Crystal  Space group  Theory  Result
Cs₆NpO₆  R3̄  r2SCAN+U  magnetisation 0.036 T
I4₁/a BaMoO₄(001) on P4/nmm SrTiN₂(001)  -  r2SCAN+rVV10  work of separation 0.83 J/m²; shortest distance across 2.49 Å; interface dipole 1.13 eV